At the r2SCAN level, HfRhAu2 (Cmcm) shows an unscreened free-carrier plasma energy ħω_p of 3.61 eV, a minimum unscreened ħω_p over polarizations of 3.21 eV, an energy of the lowest plasmon mode of 11.91 eV, a solar absorptance α_s (opaque) of 45 %, a daylight transmission at 10 nm thickness of 15 % and a spectral width of the indefinite-permittivity range of 0.00 eV.
According to r2SCAN, Nb4GaC2S (P-6m2) has an unscreened free-carrier plasma energy ħω_p of 4.50 eV, a minimum unscreened ħω_p over polarizations of 1.83 eV, an energy of the lowest plasmon mode of 21.56 eV, a −ε′/ε″ (633 nm) of 0.09, a solar absorptance α_s (opaque) of 40 % and a daylight transmission at 10 nm thickness of 28 %.
According to r2SCAN, Ti4Rh15Sn (P4/mmm) has an unscreened free-carrier plasma energy ħω_p of 4.53 eV, a minimum unscreened ħω_p over polarizations of 3.54 eV, an energy of the lowest plasmon mode of 9.91 eV, a −ε′/ε″ (633 nm) of 0.09, a solar absorptance α_s (opaque) of 32 % and a daylight transmission at 10 nm thickness of 10 %.
According to r2SCAN, YZnSi (I41md) has an unscreened free-carrier plasma energy ħω_p of 4.19 eV, a minimum unscreened ħω_p over polarizations of 4.14 eV, an energy of the lowest plasmon mode of 14.74 eV, a solar absorptance α_s (opaque) of 53 %, a daylight transmission at 10 nm thickness of 34 % and a spectral width of the indefinite-permittivity range of 0.00 eV.